{"formula": "Bi₂Se₂S", "sg": "Pnma", "xc": "r²SCAN+rVV10", "electron mass within layers [m_e]": 0.81, "electron density of states mass [m_e]": 0.89, "effective density of conduction states at 300 K [per cm³]": 2.1e+19, "distance to the next conduction band [eV]": 0.17, "hole mass [m_e]": 1.1, "hole mass within layers [m_e]": 0.88}
{"formula": "TcCuO₄Br", "sg": "P-1", "xc": "r2SCAN", "electron mass within layers [m_e]": 8.2, "electron density of states mass [m_e]": 8.9, "effective density of conduction states at 300 K [per cm³]": 6.6e+20, "distance to the next conduction band of its spin [eV]": 0.00, "hole mass [m_e]": 8.2, "hole mass within layers [m_e]": 9.5}
{"formula": "TlH₃Se", "sg": "P2₁/c", "xc": "r²SCAN+rVV10", "electron mass within layers [m_e]": 0.50, "electron density of states mass [m_e]": 1.9, "effective density of conduction states at 300 K [per cm³]": 6.5e+19, "distance to the next conduction band [eV]": 0.27, "hole mass [m_e]": 1.8, "hole mass within layers [m_e]": 1.9}
{"formula": "TlH₃S", "sg": "Pmc2₁", "xc": "r²SCAN+rVV10", "electron mass within layers [m_e]": 0.46, "electron density of states mass [m_e]": 0.86, "effective density of conduction states at 300 K [per cm³]": 2e+19, "distance to the next conduction band [eV]": 0.00, "hole mass [m_e]": 0.99, "hole mass within layers [m_e]": 0.74}
{"formula": "C₂H₅Li₂NO₆S", "sg": "Pna2₁", "xc": "r²SCAN+rVV10", "electron mass within layers [m_e]": 3.2, "electron density of states mass [m_e]": 6.3, "effective density of conduction states at 300 K [per cm³]": 4e+20, "distance to the next conduction band [eV]": 0.00, "hole mass [m_e]": 18, "hole mass within layers [m_e]": 13}
{"formula": "OsKOCl₄", "sg": "C2/m", "xc": "r²SCAN+rVV10", "electron mass within layers [m_e]": 15, "electron density of states mass [m_e]": 9.1, "effective density of conduction states at 300 K [per cm³]": 6.9e+20, "distance to the next conduction band of its spin [eV]": 0.56, "hole mass [m_e]": 0.91, "hole mass within layers [m_e]": 0.62}
{"formula": "Nb₂SiTe₄", "sg": "P-1", "xc": "r²SCAN+rVV10", "electron mass within layers [m_e]": 0.31, "electron density of states mass [m_e]": 0.79, "effective density of conduction states at 300 K [per cm³]": 1.8e+19, "distance to the next conduction band [eV]": 0.45, "hole mass [m_e]": 0.90, "hole mass within layers [m_e]": 0.76}
{"formula": "GeAsTe", "sg": "Pnna", "xc": "r²SCAN+rVV10", "electron mass within layers [m_e]": 0.72, "electron density of states mass [m_e]": 0.96, "effective density of conduction states at 300 K [per cm³]": 2.4e+19, "distance to the next conduction band [eV]": 0.05, "hole mass [m_e]": 1.6, "hole mass within layers [m_e]": 1.8}
{"formula": "LaGaI4", "sg": "C2/m", "xc": "r²SCAN+rVV10", "electron mass within layers [m_e]": 1.4, "electron density of states mass [m_e]": 4.1, "effective density of conduction states at 300 K [per cm³]": 2e+20, "distance to the next conduction band [eV]": 0.35, "hole mass [m_e]": 0.72, "hole mass within layers [m_e]": 0.61}
{"formula": "InVTe2O8", "sg": "P21/c", "xc": "r²SCAN+rVV10", "electron mass within layers [m_e]": 6.3, "electron density of states mass [m_e]": 4.2, "effective density of conduction states at 300 K [per cm³]": 2.2e+20, "distance to the next conduction band [eV]": 0.00, "hole mass [m_e]": 7.3, "hole mass within layers [m_e]": 8.5}
{"formula": "Pb₂RuCl₈ (lead ruthenium chloride)", "sg": "C2/m", "xc": "r²SCAN+rVV10", "electron mass within layers [m_e]": 20, "electron density of states mass [m_e]": 13, "effective density of conduction states at 300 K [per cm³]": 1.2e+21, "distance to the next conduction band of its spin [eV]": 0.04, "hole mass [m_e]": 3.5, "hole mass within layers [m_e]": 2.5}
{"formula": "SrH₂Cl₂", "sg": "C2/m", "xc": "r²SCAN+rVV10", "electron mass within layers [m_e]": 1.1, "electron density of states mass [m_e]": 3.8, "effective density of conduction states at 300 K [per cm³]": 1.9e+20, "distance to the next conduction band [eV]": 0.73, "hole mass [m_e]": 5.2, "hole mass within layers [m_e]": 5.0}
{"formula": "AsS", "sg": "Pbcn", "xc": "r²SCAN+rVV10", "electron mass within layers [m_e]": 1.3, "electron density of states mass [m_e]": 0.58, "effective density of conduction states at 300 K [per cm³]": 1.1e+19, "distance to the next conduction band [eV]": 0.00, "hole mass [m_e]": 0.92, "hole mass within layers [m_e]": 1.3}
{"formula": "Tl2Fe(SeO3)2", "sg": "C2/m", "xc": "r²SCAN+U+rVV10", "electron mass within layers [m_e]": 0.55, "electron density of states mass [m_e]": 0.81, "effective density of conduction states at 300 K [per cm³]": 1.8e+19, "distance to the next conduction band of its spin [eV]": 1.27, "hole mass [m_e]": 18, "hole mass within layers [m_e]": 13}
{"formula": "PdTeBr2", "sg": "P-1", "xc": "r²SCAN+rVV10", "electron mass within layers [m_e]": 0.60, "electron density of states mass [m_e]": 1.1, "effective density of conduction states at 300 K [per cm³]": 3e+19, "distance to the next conduction band [eV]": 0.02, "hole mass [m_e]": 1.1, "hole mass within layers [m_e]": 1.0}